Computed values

holmium digallide (Fd-3m) (lattice parameters set to HoAl2 values) was studied in DFT (r2SCAN) (remark: doubtful: the cells may be in different spin or electronic states, so their differences needn't come from the stated change), where its magnetic moment per atom equals 1.23 μB per atom.

Within r²SCAN+rVV10, Sb substituting for Nb in NbMoSe2Te2 (P-6m2) (1 in 4) is found to have a substitution energy of 3.50 eV.

The (100) facet of baylissite (K2Mg(CO3)2·4H2O) (H-terminated, with O beneath) was studied in r²SCAN+rVV10, where its displacement of surface hydrogen atoms away from the middle of the slab equals -0.02 angstrom.

Within MS2, CeCo3B2 (P6/mmm) is found to have a magnetic moment per atom of 0.02 μB per atom.

Cd3Cr (Pm-3m) was studied in DFT (r2SCAN) (remark: not the ground state), where its crystallographic density D_x equals 8.107 g/cm^3, its mean nearest-neighbour distance equals 3.043 angstrom, its unit-cell parameter a equals 4.304 angstrom and its ⟨d⟩ from the Cr site to its 12 NNs equals 3.043 angstrom.

Within hybrid DFT (HSE06), an O_{i} center in yttrium orthoscandate (Ibca) (remark: further charges may be stable) is found to have a (0/-2) charge transition level above the VBM of 2.24 eV and a (0/-2) charge transition level below the CBM of 3.39 eV.

Within DFT (r2SCAN), Rb5InPb8 (R-3m) is found to have a K/μ of 2.09, a longitudinal sound velocity of 1.93 km/s, a transverse wave speed c_T of 1.04 km/s, a mean sound speed of 1.16 km/s, a Debye temperature of 101 K and a κ_L,min of 0.19 W/m-K.

WTaS3Te (P3m1) (uniaxial strain ε = +3% along [1-100]) was studied in rVV10, where its volume per atom equals 21.4 A^3/atom.

KCrVCl6 (P-31c) was studied in r²SCAN+U+rVV10, where its separation of the two highest valence bands in the VBM spin channel equals 0.00 eV and its energy separation between the spin-up and spin-down valence-band maxima equals 2.30 eV.

SnPbLi2Br6 (R3) was studied in r²SCAN+rVV10, where its hole effective mass m_h* in the (001) plane equals 3.7 m0 and its hole mass parallel to the c-axis equals 21 m0.

Mn4TaSc (R3m) was studied in DFT (r2SCAN), where its crystallographic density D_x equals 8.30 g/cm^3.

V2BeO6 (C2/c) was studied in DFT (r2SCAN), where its ΔE_hull equals 6 meV atom⁻¹, its cohesion energy equals 5.94 eV per atom and its crystallographic density D_x equals 2.54 g/cm^3.

Within r²SCAN+rVV10 shifted to the HSE06 gap, K3Bi2ScS6 (C2/m) is found to have a calculated optical absorption onset relative to E_g of 0.51 eV, a direct absorption onset at α = 10 μm⁻¹ of 3.18 eV, an α_dir(589 nm) of 0.00 per μm and an ideal solar cell efficiency for a 0.5 μm thick absorber with direct absorption only of 2.8 %.

CaTl3Na3Cl8 (R-3m) was studied in hybrid DFT (HSE06), where its calculated band gap equals 3.83 eV.

Within r²SCAN+rVV10, the MgF2(110) (P42/mnm)/CuInSe2(101) (I-42d) interface is found to have a separation work of 0.603 J/m², a shortest interatomic distance across the interface of 2.30 angstrom and an interface dipole potential step ΔV of -0.0997 eV.

Electrons in Cu4SiP8 (I41/a) was studied in HSE06 with spin–orbit coupling, where its thermopower at 300 K for a doping level of 1e+18 cm⁻³ equals -533 μV/K, its thermopower at 300 K for a doping level of 1e+19 cm⁻³ equals -344 μV/K, its thermopower at 300 K for a doping level of 1e+20 cm⁻³ equals -190 μV/K and its thermopower at 300 K for a doping level of 1e+21 cm⁻³ equals -61 μV/K.

Within r²SCAN+rVV10, TlOsOBr4 (C2/m) is found to have an average Bader volume of Tl of 25.8 Å³, an average Bader volume of Os of 13.7 Å³, an average Bader volume of O of 12.0 Å³ and an average Bader volume of Br of 29.8 Å³.

NbNa2FrS4 (I-42m) was studied in r²SCAN+rVV10 shifted to the HSE06 gap, where its long-wavelength refractive index equals 2.09, its high-frequency dielectric constant equals 4.38, its index of refraction n for 589 nm light equals 2.22, its double refraction at long wavelengths equals 0.002, its optical birefringence at 589 nm equals 0.004 and its Abbe no. equals 11.

Within DFT (r2SCAN), TaLi2O3 (Immm) is found to have a volume per atom of 9.1 A^3/atom.

Ni3MnY2Ge4 (P-4m2) was studied in DFT (r2SCAN), where its volume per atom equals 16.3 A^3/atom.

Within DFT (r2SCAN), MoBa2O3F4 (Cc) is found to have a Fröhlich α (electrons) of 9.17, a Frohlich coupling strength for holes of 16.7 and a mean polar LO phonon energy of 47 meV.

Within r²SCAN+rVV10, Pb9O4Br10 (P4/n) is found to have a calculated minimum direct band gap with spin-orbit coupling of 2.60 eV.

the CaMg2N2(0001) (P-3m1)/AgInTe2(110) (I-42d) interface was studied in r²SCAN+rVV10 with HSE06 band edges, where its valence band discontinuity ΔE_v (positive if higher in the film) equals -0.15 eV and its conduction band discontinuity ΔE_c (positive if higher in the film) equals 2.36 eV.

Cu2Pt3Mg2 (Cmmm) was studied in DFT (r2SCAN), where its Cu–Cu nearest-neighbor distance equals 2.31 angstrom, its Mg–Cu nearest-neighbor distance equals 2.56 angstrom, its Pt–Cu nearest-neighbor distance equals 2.65 angstrom and its Mg–Pt nearest-neighbor distance equals 2.78 angstrom.